Simulation summary

[r2SCAN] TiGeSi4N8 (space group Pm): conventional cell volume = 157.7 Å³, number of atoms in the cell = 14, volume per atom = 11.26 Å³